Computed values

At the PBEsol+DMFT at 600 K, paramagnetic level, BaCrCl4 (space group I4/mcm, no. 140) (double counting: following, kelvin: 600) shows a calculated energy gap of the paramagnetic state from dynamical mean-field theory of 2.7 eV, a largest long-time local moment (z component, paramagnetic DMFT) of 4.0 μ_B and a largest unscreened (instantaneous) local moment along one axis within DMFT of 4.03 μ_B. According to r2SCAN+U, MgFeO2 (space group C2/c, no. 15) has a net magnetization of 0.00 μB per atom.